DFT results

| compound | space group | case | method | result |
|---|---|---|---|---|
| AgPt₈Ba₃ | No. 160 | - | r2SCAN | Fermi-level DOS including spin-orbit effects 0.59 per eV per atom |
| MnRb₂H₅ | No. 123 | T = 300 K | r2SCAN | phonon frequency at which cumulative κ_lat reaches 50% of the total 41 1/cm; phonon frequency at which cumulative κ_lat reaches 90% of the total 133 1/cm |